Computed values

AlF6InV [P312, trigonal]; r2SCAN+U; G-modulus: 13.8 GPa; Young's modulus (Y): 37.3 GPa; Poisson's ratio ν: 0.35; mass per unit volume: 3.59 g/cm³; K: 39.3 GPa; AU: 1.0
Lu2CdSe4 [Fd-3m]; DFT-r2SCAN; G-modulus: 21 GPa; Young's modulus (Y): 57 GPa
O7Pd2Sc2 [Fd-3m, cubic]; DFT-r2SCAN; G-modulus: 112 GPa; Young's modulus (Y): 288 GPa; Poisson's ratio ν: 0.28; mass per unit volume: 5.84 g/cm³; K: 217 GPa; AU: 0.03
ordered YGe0.75Si0.25 [Pmm2, orthorhombic]; DFT-r2SCAN; G-modulus: 63 GPa; Young's modulus (Y): 152 GPa
AuCa [Pm-3m, cubic]; DFT-r2SCAN; G-modulus: 21 GPa; Young's modulus (Y): 55 GPa
NSbZn [Cm, monoclinic]; r2SCAN+rVV10; G-modulus: 6.6 GPa; Young's modulus (Y): 17.6 GPa; Poisson's ratio ν: 0.33; mass per unit volume: 4.77 g/cm³; K: 10.4 GPa; AU: 18
As2Br2Hg3Zn [Pc, monoclinic]; DFT-r2SCAN; G-modulus: 4 GPa; Young's modulus (Y): 11 GPa
CaLaPt2 [Amm2]; DFT-r2SCAN; G-modulus: 29.4 GPa; Young's modulus (Y): 78.5 GPa; Poisson's ratio ν: 0.34; mass per unit volume: 9.83 g/cm³; K: 79.5 GPa; AU: 0.47